{"compound": "amorphous Si-Al-O-N (cation ratio Si:Al = 83:17, N/(N+O) = 0.05)", "method": "r2SCAN+rVV10", "remark": "a learned potential made the glass", "isochoric specific heat capacity from harmonic phonons at 100 K [J/g·K]": 0.252, "isochoric specific heat capacity from harmonic phonons at 150 K [J/g·K]": 0.406, "isochoric specific heat capacity from harmonic phonons at 200 K [J/g·K]": 0.537, "isochoric specific heat capacity from harmonic phonons at 250 K [J/g·K]": 0.647, "isochoric specific heat capacity from harmonic phonons at 300 K [J/g·K]": 0.740, "isochoric specific heat capacity from harmonic phonons at 400 K [J/g·K]": 0.881}
{"compound": "Ta2NbFe9", "space_group": "R-3m", "method": "DFT-r2SCAN", "K0 [GPa]": 181}
{"compound": "Bi₃InMo₂O₁₂", "space_group": "C2/c", "system": "tin-on-bismuth substitution, 4e site, x = 0, y = 0.16, z = 0.25, in the growth limit that most favours the defect", "method": "r2SCAN with HSE06 band edges", "formation energy with the Fermi level at midgap [eV]": 1.63}
{"compound": "ScIrZnGa", "space_group": "F4̄3m", "method": "DFT-r2SCAN", "ε2^inter(3 eV)": 10, "ε2^inter(5 eV)": 16}
{"compound": "Na₂BaMnI₆", "space_group": "R3", "method": "r2SCAN+U+rVV10", "magnetization M [μB per atom]": 0.00}
{"compound": "BaLu2O4", "space_group": "Fd-3m", "system": "(311) surface, ending in half a plane of Lu over 2 O", "method": "DFT-r2SCAN", "outward relaxation of surface Lu atoms relative to the slab center [angstrom]": -0.07}
{"compound": "Ba₄Sb₆O₁₉", "space_group": "I23", "system": "barium interstitial", "method": "r2SCAN with HSE06 band edges", "remark": "further charges may be stable", "number of unpaired electrons per defect of charge +2": 0.00, "number of unpaired electrons per defect of charge +1": 1}
{"compound": "K₃NaFe₂O₈", "space_group": "P3̄m1", "method": "r2SCAN+U", "E_above_hull [meV per atom]": 88, "ρ [g cm⁻³]": 2.92}
{"compound": "SrMn₂Sb₂", "space_group": "P3̄m1", "system": "(0001) biaxial strain, ε = -1%", "method": "r2SCAN+SOC", "remark": "not the ground state", "D(E) averaged from about 0.2 eV below to about 0.2 eV above EF [states/eV per atom]": 0.614, "maximum local spin moment [Bohr magnetons]": 4.004, "maximum on-site orbital magnetic moment (absolute value) [Bohr magnetons]": 0.023}
{"compound": "La₄Fe₂Zn₂BC", "space_group": "I4/mmm", "method": "MACE-MPA-0 (machine-learned potential)", "remark": "without LO-TO splitting", "highest optical phonon frequency at Γ [cm⁻¹]": 721}
{"compound": "alpha-tricadmium diphosphide", "space_group": "P4₂/nmc", "method": "r2SCAN-L", "theoretical lowest direct bandgap [eV]": 0.16, "observed": "band gap = 0.56 eV (tetragonal, low temperature, from Kane-model analysis, optical measurements)"}
{"compound": "Be2Zn3S3Te2", "space_group": "R3m", "method": "DFT-HSE06", "formation enthalpy [eV/atom]": -0.69}
{"compound": "MgCd₄S₅(110) slab", "space_group": "I4̄", "system": "top layer half a plane of S, then Cd, S and Cd", "method": "r2SCAN+rVV10", "outward relaxation of surface S atoms relative to the slab center [angstrom]": 0.09}
{"compound": "cubic Si (100) covered by cubic CdS (100)", "method": "r2SCAN+rVV10", "shortest interatomic distance across the interface [angstrom]": 2.15, "interfacial dipole energy [eV]": 1.30}
{"compound": "CsGeTeS₂", "space_group": "P1", "method": "DFT-PBEsol", "remark": "doubtful", "relative permittivity εr (electronic contribution, averaged over directions)": 7.482, "isotropically averaged refractive index n(λ → ∞)": 2.735}
{"compound": "LaZn₁₀Al₂", "space_group": "Fmmm", "method": "DFT-r2SCAN", "K0 [GPa]": 87}
{"compound": "Ba₂InTiS₅", "space_group": "Cmc2₁", "method": "r2SCAN+rVV10", "closest Ti–S contact distance [angstrom]": 2.33, "closest In–S contact distance [angstrom]": 2.40, "closest Ba–S contact distance [angstrom]": 3.09}
{"compound": "PtSi3P2", "space_group": "P1", "method": "r2SCAN + spin-orbit coupling", "remark": "The undoped crystal's own electrons and holes change the coefficient by 10 μV/K or more up to 10¹⁹ per cm³ at 900 K, and the second set's often at heavier doping and lower temperature too. Those values hang on the gap, and on giving electrons and holes the same relaxation time. r2SCAN usually makes a gap too narrow. HSE06 gives these bands a gap of 1.00 eV", "Seebeck coefficient S of the undoped material in its most conductive direction at 600 K [uV/K]": -420, "Seebeck coefficient S of the undoped material in its most conductive direction at 900 K [uV/K]": -312, "thermoelectric power of the undoped crystal along its second-best conducting axis at 600 K [uV/K]": 68, "thermopower S at 600 K (undoped, direction of third-highest electrical conductivity) [uV/K]": 162, "thermopower S at 900 K (undoped, direction of third-highest electrical conductivity) [uV/K]": -140}
{"compound": "Ba3MgSi2O8", "space_group": "P-3", "method": "DFT-r2SCAN", "Frohlich constant for electrons": 5.21, "electron polaron binding energy Ep [meV]": 234, "polaron mass for electrons [m0]": 5.5, "effective LO phonon energy ħω_LO [meV]": 41}
{"compound": "Nb2W5", "space_group": "R-3m", "method": "DFT-r2SCAN", "elastic shear modulus [GPa]": 119, "modulus of elasticity [GPa]": 313, "Poisson ratio (ν)": 0.31, "ρ [g cm⁻³]": 16, "bulk modulus under hydrostatic loading [GPa]": 274, "universal anisotropic index": 0.15}
{"compound": "GeSnC", "space_group": "Imma", "method": "DFT-HSE06", "remark": "doubtful: the cells may differ in a second way, such as a distortion that only some of them made, so their differences needn't come from the stated change", "D(E) averaged from about 0.4 eV below to about 0.4 eV above EF [states/eV per atom]": 0.211}
{"compound": "4H-carborundum", "space_group": "P6₃mc", "system": "boron-beryllium pair (B_C–Be_Si)", "method": "DFT-r2SCAN", "remark": "B_C–Be_Si(+2) can rearrange into a lower defect; B_C–Be_Si(+2) has rearranged away from the named sites; B_C–Be_Si can rearrange into a lower defect", "(-1/+2) thermodynamic transition level above the valence band edge [eV]": 0.20}
{"compound": "YAgSe₂", "space_group": "C2/m", "system": "(010) biaxial strain, ε = -0.5%", "method": "DFT-r2SCAN", "lowest zone-centre optic mode frequency (negative when imaginary) [cm⁻¹]": 47.72, "relative permittivity εr (electronic contribution, averaged over directions)": 7.000, "isotropically averaged refractive index n(λ → ∞)": 2.646}
{"compound": "Mn2MoN", "space_group": "P-6m2", "method": "DFT-r2SCAN", "D(E) averaged from about 0.2 eV below to about 0.2 eV above EF [states/eV per atom]": 0.782, "average vF [10⁵ m/s]": 2.790, "spin polarisation in the vicinity of the Fermi level [%]": -20.47, "maximum local spin moment [Bohr magnetons]": 2.135}
{"compound": "BaY2Si2O7F2", "space_group": "P-1", "system": "K on Ba's site", "method": "DFT-HSE06", "remark": "further charges may be stable", "acceptor ionization energy (-1/0) [eV]": 0.67, "(-1/0) thermodynamic transition level below the conduction band edge [eV]": 6.26}
{"compound": "FeIrPt2", "space_group": "Cmmm", "method": "DFT-r2SCAN", "ε1 at 633 nm": -12, "imaginary part of the dielectric function at 633 nm": 30}
{"compound": "Ni₃PtSi₄", "space_group": "P2₁/m", "method": "DFT-r2SCAN", "formation enthalpy [eV/atom]": -0.53}
{"compound": "HfTiMoCo", "space_group": "P4mm", "system": "in the unit cell of HfTiMoPt", "method": "PBEsol+SOC", "D(E) averaged from about 0.2 eV below to about 0.2 eV above EF [states/eV per atom]": 0.994, "maximum local spin moment [Bohr magnetons]": 0.655, "maximum on-site orbital magnetic moment (absolute value) [Bohr magnetons]": 0.055}
{"compound": "KAgSbCl₆", "space_group": "C2", "method": "DFT-PBEsol", "G_VRH [GPa]": 4.03, "aggregate Young's modulus Y (VRH) [GPa]": 11.00, "polycrystalline Poisson's ratio ν (Hill average)": 0.365, "polycrystalline P-wave velocity [km s⁻¹]": 2.527, "transverse wave speed cT in a polycrystalline solid [km s⁻¹]": 1.167, "Debye characteristic temperature from elastic data [K]": 125.9}
{"compound": "TiCu₃Zn", "space_group": "Cmcm", "method": "r2SCAN with the coupling to phonons", "γ (r2SCAN) [mJ/(mol K²)]": 3.82}
{"compound": "Sn₂GeF₈", "space_group": "C2/m", "method": "r2SCAN+rVV10", "B [GPa]": 21}
{"compound": "silver(I) selenite", "space_group": "P2₁/c", "method": "DFT-r2SCAN", "effective electron mass in the b direction [m0]": 0.81, "me* (13° from [101̄]) [m0]": 0.88, "me* (8° from [101]) [m0]": 1.3}